According to r2SCAN, Pt8Y3Sr (P3m1) has an E_hull of 110 meV/atom, a cohesive energy (E_coh) of 6.01 eV/atom, a total density of states (TDOS) at EF of 0.57 per eV per atom, a γ_band of 16.1 mJ/(mol K²), a volumetric mass density of 13.92 g cm⁻³ and a DFT+SOC formation energy of -1.020 eV/atom. According to r2SCAN, Hf2Ta2Ru (I4/mmm) has an E_hull of 71 meV/atom, a cohesive energy (E_coh) of 7.27 eV/atom, a total density of states (TDOS) at EF of 1.05 per eV per atom, a γ_band of 12.30 mJ/(mol K²), a volumetric mass density of 14.9 g cm⁻³ and a DFT+SOC formation energy of -0.283 eV/atom. At the r2SCAN level, Pt2VMg (P4/mmm) shows an E_hull of 42 meV/atom, a cohesive energy (E_coh) of 5.19 eV/atom, a total density of states (TDOS) at EF of 0.41 per eV per atom, a γ_band of 3.88 mJ/(mol K²), a volumetric mass density of 12.9 g cm⁻³ and a DFT+SOC formation energy of -0.733 eV/atom. At the r2SCAN level, Al2AuAgCa (Imm2) shows an E_hull of 99 meV/atom, a cohesive energy (E_coh) of 3.54 eV/atom, a total density of states (TDOS) at EF of 0.45 per eV per atom, a γ_band of 5.30 mJ/(mol K²), a volumetric mass density of 6.46 g cm⁻³ and a DFT+SOC formation energy of -0.437 eV/atom. According to PBEsol+DMFT, LiRuO3 (C2/m) has a γel of 3.670 mJ/(mol K²). According to r2SCAN, AuCu2Ca6 (Immm) has an E_hull of 73 meV/atom, a cohesive energy (E_coh) of 2.84 eV/atom, a total density of states (TDOS) at EF of 0.80 per eV per atom, a γ_band of 17.10 mJ/(mol K²), a volumetric mass density of 3.64 g cm⁻³ and a DFT+SOC formation energy of -0.207 eV/atom. According to PBEsol+DMFT, a thin film exposing the (001) face of NiPd4 (≈9-Å-thick layer, film plane {100} in the underlying cubic frame) has a γel of 40.050 mJ/(mol K²). At the r2SCAN level, AuAgHf (P4/mmm) shows an E_hull of 82 meV/atom, a cohesive energy (E_coh) of 4.53 eV/atom, a total density of states (TDOS) at EF of 0.32 per eV per atom, a γ_band of 2.25 mJ/(mol K²), a volumetric mass density of 14.58 g cm⁻³ and a DFT+SOC formation energy of -0.327 eV/atom. According to r2SCAN, ZnPt2Pd4 (C2/m) has an E_hull of 9 meV/atom, a cohesive energy (E_coh) of 4.40 eV/atom, a total density of states (TDOS) at EF of 1.13 per eV per atom, a γ_band of 18.55 mJ/(mol K²), a volumetric mass density of 14.16 g cm⁻³ and a DFT+SOC formation energy of -0.222 eV/atom. According to r2SCAN, BaLiBO3 (P2_1/c) has a constant-volume heat capacity at 50 K of 21.0 J/(mol K), a constant-volume heat capacity at 100 K of 49.8 J/(mol K), a constant-volume heat capacity at 200 K of 83.4 J/(mol K), a constant-volume heat capacity at 298 K of 103.2 J/(mol K), a constant-volume heat capacity at 600 K of 130.8 J/(mol K) and a constant-volume heat capacity at 1000 K of 141.6 J/(mol K). According to r2SCAN, Al2RhLa (Cmcm) has an E_hull of 0.0 meV/atom, a cohesive energy (E_coh) of 4.98 eV/atom, a total density of states (TDOS) at EF of 0.52 per eV per atom, a γ_band of 4.92 mJ/(mol K²) and a volumetric mass density of 5.94 g cm⁻³. At the r²SCAN+rVV10 level, BiLa6As2Se3 (C2/m) shows an E_hull of 26 meV/atom, a cohesive energy (E_coh) of 5.49 eV/atom, a total density of states (TDOS) at EF of 0.40 per eV per atom, a γ_band of 11.2 mJ/(mol K²), a volumetric mass density of 6.61 g cm⁻³ and a DFT+SOC formation energy of -1.979 eV/atom. According to PBEsol+DMFT, SnTiS2Se2 (Pm) (6 GPa) has a γel of 2.868 mJ/(mol K²). At the PBEsol+DMFT level, Fe3CrTa4 (I4/mmm) (ordered I4/mmm structure with 42% unlike-atom pairs) shows a γel of 41.920 mJ/(mol K²). According to PBEsol+DMFT, hcp Co (uniaxially strained by +2% along [1-100]) has a γel of 13.20 mJ/(mol K²). In experiments on unstrained Co (P63/mmc), the Sommerfeld coefficient is 4.73 mJ/(mol K²) (low-temperature specific heat). According to r2SCAN, Ga4In4Mg (I4/mmm) has an E_hull of 116 meV/atom, a cohesive energy (E_coh) of 2.46 eV/atom, a total density of states (TDOS) at EF of 0.36 per eV per atom, a γ_band of 7.65 mJ/(mol K²) and a volumetric mass density of 6.44 g cm⁻³.